Simulation summary

half-Heusler ZrNiBi by DFT (r2SCAN) -> bulk modulus 115 GPa
As4 Ni1 Pd3 Ti1 Zr2 [Pm, no. 6] by DFT (r2SCAN) -> bulk modulus 137 GPa